Formula, Space group, System, Theory, Remark, Result
Ag₂AsPS₄, P1, at T = 300 K, r²SCAN+rVV10, -, median free path (heat carriers) 24 nm; median speed (heat carriers) 1.7 km/s; median lifetime (heat carriers) 13 ps
ordered ferroelectric Hf₀.₅Zr₀.₅O₂, Pc, "interstitial calcium (Caᵢ) diffusion, q = +2", HSE06, "r2SCAN's barrier changed by +0.34 eV from the smaller supercell to the larger, so it may not be converged in the cell's size", migration barrier (along [1 0 0]) 2.10 eV
Ba3CaPdO6, R-3c, -, r²SCAN, -, highest polar longitudinal frequency 563 cm-1
strontium cyanate, R3c, -, r²SCAN shifted to the HSE06 gap, -, refractive index at long wavelengths 1.79; electronic permittivity 3.19; refractive index at 589 nm 1.82; birefringence at long wavelengths 0.332; birefringence at 589 nm 0.359; Abbe number 36